Simulation summary

SrAg2GeSeS3 (space group No. 1)
functional: HSE06 with spin–orbit coupling
undoped Seebeck coefficient (best conducting, 600 K): -299 μV/K
undoped Seebeck coefficient (best conducting, 900 K): -182 μV/K
undoped Seebeck coefficient (second, 600 K): -128 μV/K
undoped Seebeck coefficient (second, 900 K): -51 μV/K
undoped Seebeck coefficient (third, 600 K): -403 μV/K
undoped Seebeck coefficient (third, 900 K): -293 μV/K

Y2ScSe4 (space group Imma)
functional: r2SCAN+rVV10
absorption of a small sphere in water (400 to 700 nm): 5.0 μm²/μm³
absorption of a small sphere in water (700 to 1350 nm): 17 μm²/μm³